{"formula": "rhombohedral MgAl2SiO6", "sg": "#146", "xc": "HSE06", "theoretical Eg [eV]": 8.00}
{"formula": "rhombohedral KTl2In3F12", "sg": "#166", "xc": "r2SCAN", "mean Bader effective charge QB of K [e]": 0.91, "mean Bader effective charge QB of Tl [e]": 0.90, "mean Bader effective charge QB of In [e]": 2.20, "mean Bader effective charge QB of F [e]": -0.78}
{"formula": "BaFeIrP2", "sg": "I-4m2", "xc": "r2SCAN", "electric field gradient Vzz at Ba [×10²¹ V/m²]": -9.39, "electric field gradient asymmetry η at the barium nucleus": 0.10, "absolute value of the nuclear quadrupole coupling constant of barium [MHz]": 53.6, "highest nuclear quadrupole resonance frequency of barium [MHz]": 26.8, "electric field gradient Vzz at Fe [×10²¹ V/m²]": 3.06, "electric field gradient asymmetry η at the iron nucleus": 0.43}
{"formula": "WSi2N4/ZrNCl van der Waals heterostructure", "xc": "HSE06 with r2SCAN's spin-orbit shift", "theoretical band gap of ZrNCl [eV]": 2.881, "theoretical band gap of WSi2N4 [eV]": 2.730}
{"formula": "monoclinic ThZr2F12", "sg": "#12", "case": "electrons", "xc": "HSE06 + spin-orbit coupling", "maximum power factor divided by relaxation time at 300 K [×10¹⁰ W/(m K² s)]": 4.3, "maximum power factor divided by relaxation time at 600 K [×10¹⁰ W/(m K² s)]": 4.7, "maximum power factor divided by relaxation time at 900 K [×10¹⁰ W/(m K² s)]": 4.4}
{"formula": "Sc2Ru3Ni", "sg": "R-3m", "xc": "PBEsol", "remark": "without LO-TO splitting", "highest Γ-point phonon frequency [cm-1]": 321}
{"formula": "cubic Nb3Cr3C(111) slab", "sg": "#227", "case": "terminated by 3 Cr over 3 Nb", "xc": "r2SCAN", "WF [eV]": 4.32}
{"formula": "orthorhombic Li2CeMnS4", "sg": "#74", "xc": "r2SCAN", "formation energy relative to the convex hull [meV per atom]": 37, "cohesive energy per atom [eV atom⁻¹]": 4.37, "D_calc [g/cc]": 3.63}
{"formula": "Mg2Ta2VO8", "sg": "C2/c", "case": "at 300 K", "xc": "r2SCAN+U", "heat-carrier mean free path (median) [nm]": 50, "median vg of heat-carrying phonons [km/s]": 2.8, "median lifetime of the phonons responsible for heat conduction [ps]": 17}
{"formula": "triclinic Ca7Mn8Si17O48(1-10) slab", "sg": "#1", "xc": "r2SCAN+U", "remark": "may be polar", "E_surf [J m⁻²]": 0.94}
{"formula": "orthorhombic Sr3AlSb3", "sg": "#64", "xc": "r2SCAN and r2SCAN+rVV10", "electronic contribution to the dielectric constant": 9.01, "ε0 − ε∞": 6.67, "n": 3.00, "birefringence Δn": 0.128, "R (below Eg)": 0.250, "optical polarizability [Å³ per formula unit]": 41.4}
{"formula": "tetragonal Ca3Cu2O4Br2", "sg": "#139", "case": "sheet, 1-layer", "xc": "rVV10", "cleavage energy [J m⁻²]": 0.35}
{"formula": "Ca2LaAg", "sg": "P4mm", "xc": "r2SCAN", "Ca 3d PDOS at EF (states/eV/Ca atom)": 0.52, "La 5d PDOS at EF (states/eV/La atom)": 1.25, "La 4f PDOS at EF (states/eV/La atom)": 0.11, "Ag 4d PDOS at EF (states/eV/Ag atom)": 0.052}
{"formula": "tetragonal SrCo2P4", "sg": "#139", "xc": "r2SCAN", "saturation magnetisation μ_0M_s [T]": 0.073, "degree of spin polarisation at the Fermi energy [%]": 4}
{"formula": "TlEuI3", "sg": "Cmcm", "xc": "r2SCAN+rVV10", "electric field gradient Vzz at Tl [×10²¹ V/m²]": 6.07, "electric field gradient asymmetry η at the thallium nucleus": 0.38, "electric field gradient Vzz at Eu [×10²¹ V/m²]": 1.93, "electric field gradient asymmetry η at the europium nucleus": 0.32, "absolute value of the nuclear quadrupole coupling constant of europium [MHz]": 42.1, "highest nuclear quadrupole resonance frequency of europium [MHz]": 12.4}
{"formula": "tetragonal NaSc4F12", "sg": "#139", "xc": "r2SCAN", "saturation magnetisation μ_0M_s [T]": 0.046, "degree of spin polarisation at the Fermi energy [%]": 99}